Simulation summary

| Formula | Symmetry | Method | Offset of the lowest direct gap above the band gap computed with DD-r²SCANH [eV] |
|---|---|---|---|
| orthorhombic CuGaO$_2$ (copper(I) gallium oxide) | Pna2$_1$, no. 33 | DD-r2SCANH with spin-orbit coupling | 0.12 |
| tetragonal BeP$_2$Si | I$\bar{4}$2d, no. 122 | DD-r2SCANH | 0.00 |
| rhombohedral BaO$_6$PbScTa | R3m, no. 160 | DD-r2SCANH with spin-orbit coupling | 0.25 |
| cubic boron monoarsenide | - | DD-r2SCANH with spin-orbit coupling | 2.00 |
| tetragonal Ag$_2$AlBS$_4$ | I$\bar{4}$, no. 82 | DD-r2SCANH with spin-orbit coupling | 0.18 |
| monoclinic BrO$_4$ThV | C2/m, no. 12 | DD-r2SCANH with spin-orbit coupling | 0.15 |
| y-YDS | - | DD-r2SCANH with spin-orbit coupling | 0.12 |
| triclinic C$_6$H$_4$P$_4$N$_2$F$_8$ | P$\bar{1}$, no. 2 | DD-r2SCANH | 0.05 |